Simulation summary

We ran PET-OMat-S (machine-learned potential) on intermetallic PtNi3CuAl3 (P4mm, No. 99) and found that its unit cell volume is 99.58 Å³ and its number of formula units Z is 1.

We ran MACE-MPA-0 (machine-learned potential) on barium nickel germanide (BaNiGe) (P4/nmm, No. 129) and found that its volume of the conventional unit cell is 170.8 Å³ and its number of atoms in the cell is 6.

We ran PET-OMAD-S (machine-learned potential) on tetragonal zircon bismuth vanadium tetraoxide (I4_1/amd, No. 141) and found that its conventional cell volume is 341.1 Å³ and its number of formula units Z is 4.

When intermetallic Mg2Ag5Cd5 (C2/m, No. 12) is calculated with r2SCAN meta-GGA, the cell volume V is 451.9 Å³ and the number of formula units Z is 2.

We ran SevenNet-0 (machine-learned potential) on intermetallic MgCu5 (P6/mmm, No. 191) and found that its volume of the unit cell (Z = 1) is 84.15 Å³.

When TaNbCo4Al2 (P4/mmm) is calculated with MACE-MPA-0 (machine-learned potential), the unit cell volume is 103.6 Å³ and the number of formula units Z is 1.

When Au3Si3P5 (Cm, No. 8) is calculated with r2SCAN+rVV10, the conventional cell volume (Z = 2) is 465.5 Å³.

When ScHf3N5 (Cm) is calculated with r2SCAN meta-GGA, the volume of the unit cell (Z = 2) is 230.0 Å³.